{"compound": "Sr5Si3", "space_group": "I4/mcm, tetragonal", "system": "electrons in the conduction band", "method": "r2SCAN with spin–orbit coupling", "remark": "The undoped crystal's own electrons and holes change the coefficient by 10 μV/K or more up to 10²¹ per cm³ at 300 K, up to 10²¹ at 600 K and up to 10²¹ at 900 K, and the second set's often at heavier doping and lower temperature too. Those values, of which some even have their sign reversed, hang on the overlap, and on giving electrons and holes the same relaxation time. r2SCAN can close a real gap. HSE06 gives these bands no gap", "Seebeck coefficient at 900 K (doping 1e+18 per cm³) [μV/K]": 0, "Seebeck coefficient at 900 K (doping 1e+19 per cm³) [μV/K]": 0, "Seebeck coefficient at 900 K (doping 1e+20 per cm³) [μV/K]": -2, "Seebeck coefficient at 900 K (doping 1e+21 per cm³) [μV/K]": -24}
{"compound": "SrAg2Au4", "space_group": "I4/mmm, tetragonal", "method": "r2SCAN", "states at the Fermi level [per eV per atom]": 0.33}
{"compound": "Bi2B8O15", "space_group": "P-1", "method": "r2SCAN", "electrons per atom (filled shells, O 2p)": 4.9, "band centre from the valence band top (filled shells, O 2p) [eV]": -3.59}
{"compound": "VWS3Se", "space_group": "P3m1", "system": "at 8 GPa", "method": "HISS", "calculated band gap [eV]": 0.00}
{"compound": "CaFe3Si2", "space_group": "P6/mmm, hexagonal", "method": "r2SCAN", "electrons per atom (filled shells, Fe 3d)": 6.9, "band centre from the Fermi level (filled shells, Fe 3d) [eV]": -2.44, "electrons per atom (filled shells, Si 3p)": 3.3, "band centre from the Fermi level (filled shells, Si 3p) [eV]": -3.63}
{"compound": "La2Zn5Ga3", "space_group": "Ibam, orthorhombic", "method": "r2SCAN", "plasma frequency [eV]": 4.26, "rms Fermi velocity [×10⁵ m/s]": 6.66, "resistivity times mean free path [×10⁻¹⁶ Ω m²]": 19.5, "lowest plasma frequency [eV]": 4.14, "highest plasma frequency [eV]": 4.42, "resistivity times mean free path along best axis [×10⁻¹⁶ Ω m²]": 18.8}
{"compound": "MnPaTeS2", "space_group": "P21/m, monoclinic", "method": "r2SCAN", "energy above hull [meV/atom]": 69, "cohesive energy [eV/atom]": 4.88, "density [g/cm³]": 6.62, "formation energy with spin-orbit coupling [eV/atom]": -1.328}
{"compound": "P in place of Si at the interface of TiSi(101) on Si(001)", "system": "0.84×10¹⁴ per cm²", "method": "r2SCAN", "remark": "an idealized interface; this method failed its lab check", "segregation energy (from the interior of Si) [eV]": -0.91, "segregation energy (from the interior of TiSi) [eV]": 0.00, "shift of the electron barrier (doped less clean) [eV]": -0.01}
{"compound": "Sc3CSb", "space_group": "Cmmm", "method": "r2SCAN", "reflectance (450 nm) [%]": 39, "reflectance (550 nm) [%]": 36, "reflectance (633 nm) [%]": 40, "reflectance (650 nm) [%]": 40}
{"compound": "(101) ScHf2Fe3 surface", "space_group": "P4/mmm, tetragonal", "system": "HfFe termination above ScFe", "method": "r2SCAN", "tensile surface stress averaged over directions [N/m]": 1.6}
{"compound": "PtCoO2 delafossite", "method": "LDA", "density of states within about 0.4 eV of the Fermi level [states/eV per atom]": 0.326}
{"compound": "FeCuC5N6O", "space_group": "I4mm, tetragonal", "system": "ε_biax = +2.4% in the (001) plane, all other strains zero", "method": "PBEsol", "lowest optical phonon at the zone centre (negative if imaginary) [cm⁻¹]": 29.20}
{"compound": "Ba3GaS4Br", "space_group": "Pnma, orthorhombic", "method": "HSE06", "calculated least direct gap [eV]": 4.07, "calculated band gap with spin-orbit coupling [eV]": 4.05}
{"compound": "K2RuO3(OH)2", "space_group": "P212121, orthorhombic", "method": "r2SCAN shifted to the HSE06 gap", "refractive index at long wavelengths": 1.82, "electronic permittivity": 3.32, "refractive index at 589 nm": 1.88, "birefringence at long wavelengths": 0.126, "birefringence at 589 nm": 0.143, "Abbe number": 19}
{"compound": "La2LuS3", "space_group": "P-3m1", "method": "r2SCAN", "permittivity at 633 nm (ε1)": -4.2, "permittivity at 633 nm (ε2)": 2.7}
{"compound": "AcAuAsH", "space_group": "P3m1, trigonal", "method": "r2SCAN shifted to the HSE06 gap", "calculated onset above band gap [eV]": 0.61, "onset of direct absorption at 10 per μm [eV]": 1.41, "direct absorption at 589 nm [per μm]": 29, "efficiency of an ideal solar cell 0.5 μm thick by direct absorption [%]": 6.9}
{"compound": "Sr2Ir3O8", "space_group": "C2/m, monoclinic", "method": "r2SCAN", "density [g/cm³]": 8.02, "energy above competing phases [meV/atom]": 28, "cohesive energy [eV/atom]": 5.28}
{"compound": "Mg3GeSb4(BF4)4F18", "space_group": "R3, rhombohedral", "method": "r2SCAN+rVV10", "net magnetic moment [μB/atom]": 0.00}
{"compound": "LaMg2NbN4", "space_group": "Pmn21", "system": "N vacancy, site 4b at 0.22 0.66 0.61", "method": "r2SCAN with HSE06 band edges", "remark": "further charges may be stable", "transition level above valence band (+3/+2) [eV]": 0.12, "transition level below conduction band (+3/+2) [eV]": 3.39, "transition level above valence band (+2/+1) [eV]": 1.04, "transition level below conduction band (+2/+1) [eV]": 2.46, "transition level above valence band (+1/0) [eV]": 2.79, "transition level below conduction band (+1/0) [eV]": 0.72}
{"compound": "Ga4PAsSb2", "space_group": "Pmm2, orthorhombic", "system": "+1.5% axial strain in the [010] direction", "method": "B3PW91", "calculated band gap [eV]": 1.01}
{"compound": "Sc2TiAuO", "space_group": "P4/mmm, tetragonal", "method": "r2SCAN", "formation energy [eV/atom]": -1.63}
{"compound": "Cu2Ti5S10", "space_group": "P-1", "method": "r2SCAN", "elastic constant (C24) [GPa]": -2.3, "elastic constant (C25) [GPa]": 4.9, "elastic constant (C26) [GPa]": 9.4, "elastic constant (C34) [GPa]": 26.6, "elastic constant (C35) [GPa]": -13.6, "elastic constant (C36) [GPa]": 3.7}
{"compound": "LaRu2Si2B", "space_group": "P4/mmm, tetragonal", "system": "using the LaRu2Al2B cell parameters", "method": "SCAN", "density of states within about 0.2 eV of the Fermi level [states/eV per atom]": 0.398}
{"compound": "Ca2PdPt4Ge3", "space_group": "P-4m2, tetragonal", "method": "r2SCAN", "colour CIELAB (L*)": 79, "colour CIELAB (a*)": 1, "colour CIELAB (b*)": 8, "colour CIELAB (C*)": 8}